First-principles data

According to r²SCAN, YPt3Zn2 (space group P6/mmm) has an absorption of a small sphere in water (400 to 700 nm) of 19 μm²/μm³ and an absorption of a small sphere in water (700 to 1350 nm) of 4.8 μm²/μm³.
According to r²SCAN, Cu2NiGe (space group I4/mmm) has an absorption of a small sphere in water (400 to 700 nm) of 22 μm²/μm³ and an absorption of a small sphere in water (700 to 1350 nm) of 3.9 μm²/μm³.